compound	space group	system	theory	remark	E_surf [J/m²]
rhombohedral Pt4B (platinum boride)	R-3m	(01-12) facet, terminated by 2 Pt over Pt2B	r2SCAN	-	1.6
orthorhombic InGdO3(001)	-	8.3 Å film	r2SCAN	-	1.4
rhombohedral ThTi6S14 (thorium titanium sulfide)	R-3	(0001) facet	r2SCAN+rVV10	-	0.1
triclinic La5Th3Ge6 (lanthanum thorium germanide)	P1	(01-2) facet	r2SCAN	-	1.1
ZrAu2Ga	Fm-3m	(110) surface, 9.3 Å film	HISS	doubtful: it includes the strain energy of another functional's geometry	1.3
monoclinic Sr2CdS3 (strontium cadmium sulfide)	P2/m	(11-1) facet	r2SCAN+rVV10	-	0.6
trigonal Ti2TaSiC4(11-20)	P3m1	8.2 Å film	r2SCAN+D3(BJ)	-	2.2
tetragonal Sn2Pb3S4Se(100)	I4mm	8.3 Å film	r2SCAN	doubtful: it includes the strain energy of another functional's geometry	0.2
ordered chalcopyrite SnZnP2(110)	-	-	r2SCAN	-	0.8
monoclinic Au2CuSn4 intermetallic	C2/m	(001) facet, 11.7 Å film	PBEsol	-	0.6
MgCdInAsSe2	P3m1	(01-14) surface	r2SCAN	-	0.5
Fe2GeO5	P42/mbc	(100) surface	r2SCAN	-	1.3
ScSiH	Cmcm	(021) surface	r2SCAN	-	1.1
Pd2Pb5Te2	R-3m	(10-17) surface	r2SCAN+rVV10	-	0.5
orthorhombic La3GaTe2 (lanthanum gallium telluride)	Fddd	(010) facet	r2SCAN	-	0.6
rhombohedral Ti2CuAl3 intermetallic	R-3m	(02-21) facet	r2SCAN	-	1.8
hexagonal Rh3Sc3GeAs2(10-10)	P-62m	terminated by Sc over As	r2SCAN	-	1.7
hexagonal GdHg3 intermetallic	P63/mmc	(10-10) facet	r2SCAN	-	0.6
monoclinic MgGeP2O8(11-2)	C2/m	terminated by 2 O over PO2	r2SCAN	-	0.7
tetragonal CaSn4Te5 (calcium tin telluride)	P4/mmm	(001) facet	r2SCAN+rVV10	-	0.3
orthorhombic TiRu2O6 (titanium ruthenium oxide)	P21212	(010) facet	r2SCAN	-	1.3
orthorhombic CrF5 (chromium fluoride)	Pbcm	(100) facet, terminated by F over F and Cr	r2SCAN+U+rVV10	-	0.1
hexagonal Sc2NbB6 (scandium niobium boride)	P6/mmm	(20-21) facet	r2SCAN	-	3.2
tetragonal Ca2MgAu intermetallic	P4/mmm	(110) facet, 10.2 Å film	HSE06	doubtful: it includes the strain energy of another functional's geometry	0.6